Formula & Symmetry & Functional & Theoretical VBM–CBM gap [eV] \\
\hline
MgBr$_2$·6H$_2$O & C2/m & r²SCAN+rVV10 & 4.8 \\